ordered Mg0.75Cd0.25S (space group P-43m, cubic) by PET-MAD-S 1.6 (machine-learned potential) => mixing energy relative to MgS and CdS in the F-43m structure -1.637 meV per atom